First-principles data

| compound | symmetry | case | method | calculated bandgap energy [eV] |
|---|---|---|---|---|
| Bi₂MnO₉Pb₃ | No. 164 | - | HSE06 | 0.00 |
| Cr₂Se₆TiTl₂ | No. 12 | - | HSE06 | 0.82 |
| Ba2PtAl2 | R-3m | (11-20) surface, 4.3 Å film | HSE06 | 0.00 |
| trigonal GST-427 | - | - | HSE06 | 0.63 |
| F₉Hg₂Rb₃ | No. 164 | - | r2SCAN | 0.19 |
| CuMg₂Se₃ | No. 193 | - | HSE06 | 0.00 |
| Ba₄OZn | No. 166 | - | r2SCAN | 0.00 |
| SrSc2O4 | C2/c | - | HSE06 | 5.82 |